DFT results

When HfYCa2Sb4 in P2/m, no. 10 is calculated with r2SCAN+rVV10, the conventional cell volume is 233.3 Å³, the number of formula units Z is 1 and the volume per atom is 29.16 Å³. We ran r2SCAN on Ga4InP5 in I-4m2, no. 119 and found that its volume of the conventional unit cell is 425.7 Å³, its number of atoms in the cell is 20 and its volume per atom is 21.29 Å³.